formula; space group; method; result
Y2Ir4ZnGa3; P-4m2; r²SCAN; "unscreened Drude plasma energy 3.77 eV; lowest bare plasma energy over all polarisations 3.03 eV; lowest volume plasmon energy Ep 14.39 eV; total solar absorptance of an opaque surface 42 %; fraction of daylight transmitted by a 10-nm-thick film 21 %; bandwidth of hyperbolic dispersion 0.00 eV"
Sr5LaSe6; C2/m; r2SCAN+rVV10; "unscreened Drude plasma energy 2.60 eV; lowest volume plasmon energy Ep 1.13 eV; width of the transparency window above the plasmon 2.35 eV; total solar absorptance of an opaque surface 78 %; fraction of daylight transmitted by a 10-nm-thick film 94 %; bandwidth of hyperbolic dispersion 0.00 eV"
NiAuSe2; P63/mmc; r²SCAN; "unscreened Drude plasma energy 2.81 eV; lowest bare plasma energy over all polarisations 1.08 eV; lowest volume plasmon energy Ep 18.39 eV; total solar absorptance of an opaque surface 57 %; fraction of daylight transmitted by a 10-nm-thick film 35 %; bandwidth of hyperbolic dispersion 0.36 eV"
Ba2Cu6P3; P-62m; r²SCAN; "unscreened Drude plasma energy 2.39 eV; lowest bare plasma energy over all polarisations 1.14 eV; lowest volume plasmon energy Ep 11.96 eV; total solar absorptance of an opaque surface 59 %; fraction of daylight transmitted by a 10-nm-thick film 34 %; bandwidth of hyperbolic dispersion 0.19 eV"
Sr2Pt4GeSi3; P-4m2; r²SCAN; "unscreened Drude plasma energy 4.91 eV; lowest bare plasma energy over all polarisations 2.79 eV; lowest volume plasmon energy Ep 16.06 eV; plasmonic quality factor −ε1/ε2 at 633 nm 0.93; total solar absorptance of an opaque surface 34 %; fraction of daylight transmitted by a 10-nm-thick film 39 %"
ScMg2Cu; Cmcm; r²SCAN; "unscreened Drude plasma energy 3.87 eV; lowest bare plasma energy over all polarisations 3.81 eV; lowest volume plasmon energy Ep 11.81 eV; plasmonic quality factor −ε1/ε2 at 633 nm 0.80; total solar absorptance of an opaque surface 32 %; fraction of daylight transmitted by a 10-nm-thick film 33 %"
ScNbGe; P4/nmm; r²SCAN; "unscreened Drude plasma energy 3.75 eV; lowest bare plasma energy over all polarisations 2.66 eV; lowest volume plasmon energy Ep 17.38 eV; total solar absorptance of an opaque surface 47 %; fraction of daylight transmitted by a 10-nm-thick film 22 %; bandwidth of hyperbolic dispersion 0.00 eV"
Ca3RhAl3Si2; P-62m; r²SCAN; "unscreened Drude plasma energy 3.74 eV; lowest bare plasma energy over all polarisations 2.86 eV; lowest volume plasmon energy Ep 13.85 eV; total solar absorptance of an opaque surface 49 %; fraction of daylight transmitted by a 10-nm-thick film 27 %; bandwidth of hyperbolic dispersion 0.00 eV"
Pt2AuZn4; Cmmm; r²SCAN; "unscreened Drude plasma energy 5.89 eV; lowest bare plasma energy over all polarisations 3.91 eV; lowest volume plasmon energy Ep 12.40 eV; plasmonic quality factor −ε1/ε2 at 633 nm 0.56; total solar absorptance of an opaque surface 35 %"
GaSn2Bi; R3m; r2SCAN+rVV10; "unscreened Drude plasma energy 7.29 eV; lowest bare plasma energy over all polarisations 6.25 eV; lowest volume plasmon energy Ep 13.57 eV; plasmonic quality factor −ε1/ε2 at 633 nm 0.93; total solar absorptance of an opaque surface 22 %; fraction of daylight transmitted by a 10-nm-thick film 15 %"
Pd7Bi2Se2; C2/m; r²SCAN; "unscreened Drude plasma energy 3.66 eV; lowest bare plasma energy over all polarisations 3.08 eV; lowest volume plasmon energy Ep 11.03 eV; plasmonic quality factor −ε1/ε2 at 633 nm 0.01; total solar absorptance of an opaque surface 43 %; fraction of daylight transmitted by a 10-nm-thick film 25 %"
Ni5CuAl4; P4/mmm; r²SCAN; "unscreened Drude plasma energy 5.88 eV; lowest bare plasma energy over all polarisations 4.77 eV; lowest volume plasmon energy Ep 17.57 eV; plasmonic quality factor −ε1/ε2 at 633 nm 0.48; total solar absorptance of an opaque surface 37 %; fraction of daylight transmitted by a 10-nm-thick film 40 %"
Cu4ScS4; I-42m; r²SCAN; "unscreened Drude plasma energy 2.28 eV; lowest volume plasmon energy Ep 18.38 eV; total solar absorptance of an opaque surface 75 %; fraction of daylight transmitted by a 10-nm-thick film 82 %; bandwidth of hyperbolic dispersion 0.00 eV; avg. Im ε_inter for λ from 800 to 2500 nm 2.3"
Sc2PdIn8; P4/mmm; r²SCAN; "unscreened Drude plasma energy 4.94 eV; lowest bare plasma energy over all polarisations 3.49 eV; lowest volume plasmon energy Ep 12.12 eV; plasmonic quality factor −ε1/ε2 at 633 nm 0.36; total solar absorptance of an opaque surface 33 %; fraction of daylight transmitted by a 10-nm-thick film 17 %"
MgZn4Bi; F-43m; r²SCAN; "unscreened Drude plasma energy 7.48 eV; lowest volume plasmon energy Ep 12.35 eV; plasmonic quality factor −ε1/ε2 at 633 nm 1.4; total solar absorptance of an opaque surface 15 %; fraction of daylight transmitted by a 10-nm-thick film 11 %; avg. Im ε_inter for λ from 800 to 2500 nm 101"
NbNi15Si4; P4/mmm; r²SCAN; "unscreened Drude plasma energy 1.94 eV; lowest bare plasma energy over all polarisations 1.22 eV; lowest volume plasmon energy Ep 19.32 eV; plasmonic quality factor −ε1/ε2 at 633 nm 0.28; total solar absorptance of an opaque surface 36 %; fraction of daylight transmitted by a 10-nm-thick film 17 %"